Simulation summary

According to MACE-MPA-0 (machine-learned potential), CoNi3Ge2Si2 (Pm) has a conventional cell volume of 101.7 Å³, a number of formula units Z of 1 and a volume per atom of 12.72 Å³.
According to SevenNet-l3i5 (machine-learned potential), TiNbO4 (I-4m2, #119) has a unit cell volume (12 atoms) of 152.5 Å³.
At the r²SCAN level, LiLa3Mg2Ag3As6 (P31m, #157) shows a unit cell volume (Z = 1) of 353.9 Å³ and a volume per atom of 23.59 Å³.
According to r²SCAN, MgZnSiP3 (Cc, #9) has a volume of the conventional unit cell (24 atoms) of 494.2 Å³.